We ran PET-MAD-S 1.6 (machine-learned potential) on a neutral Ga vacancy defect (v_Ga) (next to 1 Ga and 3 S) in a sheet of Ga2TeS (48-atom cell, from the pure elements) and found that its formation energy is 2.05 eV. We ran r2SCAN+D3(BJ)-ATM on a neutral Pt vacancy defect (v_Pt) (10-fold site) in Hf-Pt-Al compound HfPtAl (P-62c) (36-atom cell, from the pure elements) and found that its formation energy is 4.41 eV. When a neutral Ge vacancy in Ni4Ge3Si (P21/m) (site 2e at 0.31 0.25 0.96, Ge-rich) is calculated with DFT (r2SCAN), the formation energy is 1.48 eV. When a neutral Te vacancy in CdInAsTe (R3m) (Te-rich) is calculated with r2SCAN+rVV10, the formation energy is 2.25 eV. We ran PET-OMat-S (machine-learned potential) on a neutral interstitial N atom (N_i) in Sc-Ru-Ni compound Sc5RuNi2 (I4/mcm) (32-atom cell, from the pure elements) and found that its formation energy is -2.21 eV. We ran SOGGA on a neutral Fe-on-Ir antisite in FeIr4Co3 (I4/mmm) (32-atom cell, from the pure elements) (remark: doubtful: it includes the strain energy of another functional's geometry) and found that its formation energy is 0.35 eV. We ran DFT (LDA) on a neutral Ga vacancy defect (v_Ga) in Sc-Ru-Cu-Ga compound Sc4RuCu2Ga (R-3m) (32-atom cell, from the pure elements) (remark: doubtful: it includes the strain energy of another functional's geometry) and found that its formation energy is 2.44 eV. When a neutral interstitial C atom (C_i) in Ti-W compound Ti3W5 (C2/m) (24-atom cell, Ti-rich) is calculated with r2SCAN+SOC (remark: doubtful: it includes the strain energy of another functional's geometry), the formation energy is -1.06 eV. We ran DFT-PBEsol on a neutral O vacancy (site 2 of 2) in Mg2YBiO6 (R3) (40-atom cell, from the pure elements) and found that its formation energy is 3.04 eV. When a neutral Cu vacancy defect (v_Cu) in Nd-Cu-Ag compound NdCu4Ag (F-43m) (Cu-rich) is calculated with r2SCAN+rVV10, the formation energy is 1.01 eV. When neutral antisite Se on the Hf sublattice (Se_Hf) (next to 2 S and 4 Se) in a sheet of HfSSe (36-atom cell, from the pure elements) is calculated with SevenNet-0 (machine-learned potential), the formation energy is 4.88 eV. We ran OFR2 on a neutral Se vacancy defect (v_Se) in HgZn3S3Se (R3m) (32-atom cell, from the pure elements) (remark: doubtful: it includes the strain energy of another functional's geometry) and found that its formation energy is 2.22 eV.